Calculated properties

r²SCAN+U gives the α-PbO2-type MnF2(110) surface a surface energy of 0.60 J m-2.
HSE06 hybrid DFT gives the LiN3(11-20) surface (R-3m) (slab thickness = 4.9 Å) a surface energy of 0.14 J m-2.
r2SCAN meta-GGA gives the Ag3Pd2Li(103) surface (P4/mmm) a surface energy of 1.04 J m-2.
r²SCAN+rVV10 gives the (131) surface of ScHf2N3 (C2/m) a surface energy of 1.94 J m-2.
r2SCAN meta-GGA predicts that the (10-11) surface of K2Mg2Zn15 (R-3m) has a surface energy of 0.55 J m-2.
r2SCAN meta-GGA predicts that the Nb3RuS6(10-10) surface (P6_322) (outermost layer half a layer of Nb2S4, subsurface RuNb2S4) has a surface energy of 1.54 J m-2.
r2SCAN meta-GGA predicts that the (111) surface of CuBC4N4 (P-43m) (remark: may be polar) has a surface energy of 0.39 J m-2.
r²SCAN+rVV10 gives the Bi3Au2(10-10) surface (P6_3/mmc) (different surface termination) a surface energy of 0.67 J m-2.
r2SCAN meta-GGA gives the Zr8O3N(20-1) surface (C2/m) a surface energy of 1.69 J m-2.
GGA-PBEsol gives the RuTa4(110) surface (I4/m) (slab thickness = 15.3 Å) a surface energy of 3.43 J m-2.
DFT-LDA gives the KGeNO(100) surface (Pca2_1) (slab thickness = 11.5 Å) (remark: doubtful: it includes the strain energy of another functional's geometry) a surface energy of 1.01 J m-2.
r2SCAN meta-GGA gives the Ge5Se6(001) surface (C2/m) (outermost layer half a layer of Ge, subsurface 3 Se) a surface energy of 0.14 J m-2.